{"compound": "Ti₂AuSi₂", "space_group": "P4/mbm", "method": "r2SCAN", "K_0 [GPa]": 158}
{"compound": "FrCdCmSe3", "space_group": "Cmcm", "method": "r2SCAN+rVV10", "nearest-neighbour bond length d(Cd–Se) [Å]": 2.60, "nearest-neighbour distance d(Cm–Se) [Å]": 2.95, "nearest-neighbour bond length d(Fr–Se) [Å]": 3.67}
{"compound": "MnPdZn₂", "space_group": "Fm3̄m", "method": "r2SCAN", "lightness (L*)": 77, "a* coordinate in CIELAB color space": 8, "CIELAB b*": 24, "C*_ab": 25}
{"compound": "T2-phase Ta₅GeB₂", "method": "r2SCAN", "remark": "without LO-TO splitting", "ω_max(Γ) [cm-1]": 595}